Simulation summary

With r2SCAN+rVV10, we obtain for GaWSe$_3$ (P3) a calculated band gap of 1.38 eV.